r2SCAN meta-GGA gives the (11-20) surface of SrYPt2P2 (P-3m1) (4.1 Å film) a density of states within about 0.2 eV of the Fermi energy of 0.374 states/eV per atom.